r2SCAN+rVV10 run on As₄Ga₂HgSi (space group #121) finished: unit-cell volume = 369.8 Å³, number of formula units Z = 2, volume per atom = 23.11 Å³
r2SCAN+rVV10 run on Tl2O (space group R-3m) finished: unit cell volume (hexagonal axes) = 407.0 Å³, number of formula units Z = 6, volume per atom = 22.61 Å³
r2SCAN+rVV10 run on NaMgCl3 (space group R-3) finished: cell volume (hexagonal axes, 30 atoms) = 669.0 Å³
r2SCAN+SOC run on IrMgPtTi (space group #119) finished: cell volume = 119.9 Å³, number of formula units Z = 2, volume per atom = 14.99 Å³
r2SCAN+SOC run on C₃NTi₂V₂ (space group #166) finished: volume of the conventional unit cell (hexagonal axes, 24 atoms) = 224.0 Å³
HSE06 run on Co₄GaU (space group #216) finished: unit cell volume (Z = 4) = 302.7 Å³
PBE run on Au₂Pt (space group #139) finished: unit-cell volume (Z = 2) = 102.4 Å³
LDA run on SSe₂Te₂Zn₅ (space group #44) finished: cell volume V = 465.2 Å³, number of formula units Z = 2
HSE06 run on Cu₂LiSi (space group #225) finished: unit cell volume (Z = 4) = 190.8 Å³
SCAN run on HfTiSO (space group P3m1) finished: conventional cell volume (4 atoms) = 52.64 Å³
PBEsol run on AlBi₃Ga₂ (space group #119) finished: unit cell volume = 381.9 Å³, number of atoms in the cell = 12
SevenNet-0 (machine-learned potential) run on Co₄Ir₂MoW (space group #38) finished: volume of the unit cell = 205.1 Å³, number of formula units Z = 2